PET-OMat-S (machine-learned potential) gives tetragonal TlCoRhTi (space group I-4m2, #119) a conventional cell volume of 124.7 Å³, a number of formula units Z of 2 and a volume per atom of 15.59 Å³.
r²SCAN+D3(BJ) predicts that monoclinic Hf₂NbTe₃SSe₂ (space group Cm, #8) has a cell volume V (Z = 2) of 476.0 Å³ and a volume per atom of 26.45 Å³.
HSE06 predicts that tetragonal Ga₂In₂P₃As (space group P-4m2, #115) has a volume of the unit cell of 188.5 Å³ and a number of atoms in the cell of 8.
r2SCAN gives orthorhombic MnO (space group Cmc2₁, #36) a conventional cell volume of 102.7 Å³, a number of formula units Z of 4 and a volume per atom of 12.84 Å³.
r2SCAN predicts that orthorhombic CuAc₂RbSeS₃ (space group Cmcm, #63) has a volume of the conventional unit cell (Z = 4) of 951.7 Å³.
PBEsol predicts that hexagonal Ga₄MgSr (space group P-6m2, #187) has a unit cell volume of 123.6 Å³, a number of formula units Z of 1 and a volume per atom of 20.61 Å³.
MACE-MPA-0 (machine-learned potential) gives Hf5Se3S (space group Cm) a cell volume V (Z = 2) of 382.6 Å³.
MS0 gives orthorhombic CdSnSSe (space group Pmmn, #59) a conventional cell volume of 191.4 Å³ and a number of formula units Z of 2.
PET-OMat-S (machine-learned potential) predicts that L11 PtCu has a unit cell volume (hexagonal axes, 6 atoms) of 83.52 Å³ and a volume per atom of 13.92 Å³.
r2SCAN predicts that tetragonal OsRuAcSi₂ (space group I-4m2, #119) has a volume of the conventional unit cell of 190.2 Å³ and a number of formula units Z of 2.
PBE predicts that rhombohedral Fe₃Pr₄B₆ (space group R-3m, #166) has a cell volume V (hexagonal axes) of 580.7 Å³ and a number of formula units Z of 3.
PBEsol+D3 predicts that orthorhombic AlAs (space group Cmc2₁, #36) has a volume of the unit cell (Z = 4) of 183.6 Å³ and a volume per atom of 22.94 Å³.